1. RbCuPu2S4 [Cmcm]: r2SCAN maximum spin moment within an atomic sphere 4.71 Bohr magnetons
2. orthorhombic Ga₃Rh₄Co [#47]: r2SCAN maximum spin moment within an atomic sphere 2.17 Bohr magnetons
3. monoclinic IrNi₃Cr [#11]: r2SCAN maximum spin moment within an atomic sphere 2.55 Bohr magnetons
4. tetragonal Pt₉CrY₂ [#123]: r2SCAN maximum spin moment within an atomic sphere 3.19 Bohr magnetons
5. Fr2PuBr6 [Fm-3m]: r²SCAN+U maximum spin moment within an atomic sphere 4.03 Bohr magnetons
6. trigonal InFeF₆ [#163]: r²SCAN+U maximum spin moment within an atomic sphere 4.11 Bohr magnetons
7. cubic CoY₃Ca [#221]: r2SCAN maximum spin moment within an atomic sphere 0.62 Bohr magnetons
8. tetragonal VO₉H₄P₂ [#130]: r²SCAN+U maximum spin moment within an atomic sphere 0.73 Bohr magnetons, stabilization energy of the best altermagnetic state over the best competing magnetic state -0.3 meV per magnetic atom
9. monoclinic IrTlLiF₆ [#15]: r2SCAN maximum spin moment within an atomic sphere 0.50 Bohr magnetons
10. monoclinic BiCo₃La₃ [#11]: r2SCAN maximum spin moment within an atomic sphere 1.73 Bohr magnetons
11. CsCuPuTe3 [Cmcm]: r²SCAN+rVV10 maximum spin moment within an atomic sphere 4.55 Bohr magnetons
12. Ti3VW [P-1]: r2SCAN maximum spin moment within an atomic sphere 1.36 Bohr magnetons
13. LiMnTiO4 [C2/c]: r²SCAN+U maximum spin moment within an atomic sphere 3.31 Bohr magnetons, splitting between spin-up and spin-down bands averaged over the top 1 eV of filled states 0.117 eV, mean spin splitting ⟨ΔE_s⟩ of the empty bands (lowest 1 eV) 0.11 eV, stabilization energy of the best altermagnetic state over the best competing magnetic state -1.4 meV per magnetic atom
14. CdFe2I8 [C2/m]: r²SCAN+U+rVV10 maximum spin moment within an atomic sphere 3.80 Bohr magnetons
15. TiV4Ga [Cmmm]: r2SCAN maximum spin moment within an atomic sphere 1.35 Bohr magnetons
16. hexagonal Al₉Fe₂Sr [#191]: r2SCAN maximum spin moment within an atomic sphere 1.11 Bohr magnetons
17. tetragonal IrK₄O₅ [#79]: r2SCAN maximum spin moment within an atomic sphere 1.02 Bohr magnetons
18. rhombohedral Rh₄CoGe₂ [#166]: r2SCAN maximum spin moment within an atomic sphere 1.95 Bohr magnetons
19. tetragonal Zn₂MnGe [#123]: r2SCAN maximum spin moment within an atomic sphere 3.65 Bohr magnetons
20. orthorhombic iridium hexafluoride: r²SCAN+rVV10 maximum spin moment within an atomic sphere 1.21 Bohr magnetons, stabilization energy of the best altermagnetic state over the best competing magnetic state -2.9 meV per magnetic atom
21. cubic ZnGd₃O [#221]: r2SCAN maximum spin moment within an atomic sphere 7.04 Bohr magnetons
22. hexagonal SnFe₃Nb₂ [#194]: r2SCAN maximum spin moment within an atomic sphere 2.63 Bohr magnetons, stabilization energy of the best altermagnetic state over the best competing magnetic state -249 meV per magnetic atom
23. monoclinic U₂TlK₃Te₆ [#12]: r²SCAN+rVV10 maximum spin moment within an atomic sphere 2.15 Bohr magnetons
24. cubic RuFeBa₂O₆ [#225]: r²SCAN+U maximum spin moment within an atomic sphere 3.94 Bohr magnetons